DFT results

wurtzite CuCl / r2SCAN / unit cell volume 76.93 Å³ / number of formula units Z 2
PbCaSn2O6 (space group P4/mmm) / PBE / unit cell volume 137.2 Å³ / number of formula units Z 1
AlB2-type ScB2 / r2SCAN / unit cell volume (3 atoms) 30.15 Å³ / volume per atom 10.05 Å³
Cs2USe2Br2 (space group I4/mmm) / r2SCAN+rVV10 / unit cell volume (Z = 2) 552.2 Å³ / volume per atom 39.44 Å³
PdTa2N3Br3 (space group Cm) / LDA / unit cell volume (18 atoms) 311.1 Å³
La2IrGe (space group P2_1/m) / r2SCAN / unit cell volume 207.4 Å³ / number of atoms in the cell 8 / volume per atom 25.92 Å³
PdAuCuZn (space group Pmmm) / SevenNet-l3i5 (machine-learned potential) / unit cell volume 59.20 Å³ / number of atoms in the cell 4 / volume per atom 14.80 Å³
GdMg6Pt3 (space group P-6m2) / r2SCAN / unit cell volume 203.2 Å³ / number of formula units Z 1
RbHgGaF6 (space group P312) / r2SCAN / unit cell volume (Z = 1) 164.0 Å³ / volume per atom 18.22 Å³
Tl2MnGeTe4 (space group I-42m) / r2SCAN / unit cell volume (16 atoms) 514.9 Å³ / volume per atom 32.18 Å³
Ti3Pd5 (space group P4/mmm) / HSE12s+SOC / unit cell volume (Z = 1) 121.8 Å³
Pb2ZrTaO6 (space group Fm-3m) / HSEsol+SOC / unit cell volume 540.6 Å³ / number of atoms in the cell 40
LuSeCl (space group Pmmn) / r2SCAN+rVV10 / unit cell volume 161.8 Å³ / number of formula units Z 2
Ga3AsSb2 (space group Imm2) / PBE+D3(BJ) / unit cell volume 326.4 Å³ / number of atoms in the cell 12
CsO4Br (space group I4_1/amd) / PBEsol+D3(BJ) / unit cell volume (Z = 4) 459.4 Å³ / volume per atom 19.14 Å³
ZrSn2S3Se3 (space group P3m1) / rVV10 / unit cell volume (9 atoms) 226.9 Å³